First-principles data

Ta4GaZnC2 (#187) | SOGGA | volume of the conventional unit cell 111.7 Å³ | number of formula units Z 1
CdCl2 (R-3m) | r²SCAN+rVV10 | volume of the conventional unit cell (hexagonal axes) 222.0 Å³ | number of atoms in the cell 9
BaCdIn (C2/m) | r²SCAN | volume of the conventional unit cell (Z = 4) 390.2 Å³ | volume per atom 32.52 Å³
SrMg6Zn4 (P-6m2) | r²SCAN | volume of the conventional unit cell (11 atoms) 232.6 Å³
W4C3 (#139) | PBEsol | volume of the conventional unit cell 156.3 Å³ | number of formula units Z 2 | volume per atom 11.16 Å³
kutnahorite (CaMn(CO3)2) | r²SCAN+U | volume of the conventional unit cell (hexagonal axes, 30 atoms) 337.2 Å³
AuSn4Sb (#166) | r²SCAN | volume of the conventional unit cell (hexagonal axes, 18 atoms) 506.9 Å³
Nb2VO5 (#14) | r²SCAN+U | volume of the conventional unit cell 361.9 Å³ | number of formula units Z 4
N2O (Pnma) | rVV10 | volume of the conventional unit cell 178.8 Å³ | number of atoms in the cell 12
NiMnV4O12 (C2) | r²SCAN+U | volume of the conventional unit cell 487.8 Å³ | number of formula units Z 2
RbKS (#216) | PBEsol | volume of the conventional unit cell 422.6 Å³ | number of atoms in the cell 12
Au2Ag3 (#166) | SevenNet-l3i5 (machine-learned potential) | volume of the conventional unit cell (hexagonal axes) 270.4 Å³ | number of formula units Z 3
Nb4GePN2 (P-6m2) | r²SCAN | volume of the conventional unit cell (Z = 1) 110.4 Å³ | volume per atom 13.80 Å³
Ta3PtN (#47) | PBEsol | volume of the conventional unit cell (Z = 1) 72.69 Å³
CaSn2O3 (#62) | r²SCAN+rVV10 | volume of the conventional unit cell (Z = 4) 429.8 Å³
dimagnesium carbide (#225) | PET-OMat-S (machine-learned potential) | volume of the conventional unit cell (Z = 4) 163.1 Å³
Y3Zn2Al3 (#63) | r²SCAN | volume of the conventional unit cell (32 atoms) 689.3 Å³
Cs2TlCl5 (#107) | AM05 | volume of the conventional unit cell (16 atoms) 620.9 Å³
AlTa4Te4 (#55) | r²SCAN+rVV10 | volume of the conventional unit cell 946.1 Å³ | number of atoms in the cell 36
AlBiSe (#11) | HSE06+D3(BJ) | volume of the conventional unit cell (Z = 2) 164.9 Å³
Ni2CoAl (#123) | r²SCAN | volume of the conventional unit cell (Z = 1) 44.84 Å³
YTaN2 (#194) | PET-MAD-S 1.6 (machine-learned potential) | volume of the conventional unit cell (8 atoms) 97.22 Å³
ZrRuP2 (#12) | r²SCAN+rVV10 | volume of the conventional unit cell 262.2 Å³ | number of atoms in the cell 16 | volume per atom 16.39 Å³
c-hafnium(IV) nitride | MS2 | volume of the conventional unit cell (Z = 4) 294.8 Å³ | volume per atom 10.53 Å³
NaLaO2 (I41/amd) | PBE | volume of the conventional unit cell 266.7 Å³ | number of atoms in the cell 16 | volume per atom 16.67 Å³
PtCr2O8 (#12) | r²SCAN+rVV10 | volume of the conventional unit cell 275.9 Å³ | number of formula units Z 2 | volume per atom 12.54 Å³
ordered Sn0.25Ge0.75Se (#8) | SevenNet-l3i5 (machine-learned potential) | volume of the conventional unit cell (16 atoms) 402.3 Å³
Bi2TaO5F (Pca21) | r²SCAN | volume of the conventional unit cell (Z = 4) 489.2 Å³
Tc3Al (P4/mmm) | r²SCAN | volume of the conventional unit cell (Z = 1) 56.20 Å³
CuIn3Sb2Te2 (#8) | r²SCAN+rVV10 | volume of the conventional unit cell 518.1 Å³ | number of formula units Z 2 | volume per atom 32.38 Å³
CoCu (P-6m2) | r²SCAN | volume of the conventional unit cell (Z = 1) 22.54 Å³
Cu2Mg3O5 (#5) | r²SCAN+U | volume of the conventional unit cell (20 atoms) 189.6 Å³